| Compound | Space group | Case | Method | Remark | Energy of formation [eV] |
|---|---|---|---|---|---|
| Co2WSi3 | P-4m2 | neutral missing tungsten atom (v_{W}), supercell size: 24 atoms, reference: pure elements | LDA | doubtful: it includes the strain energy of another functional's geometry | 2.54 |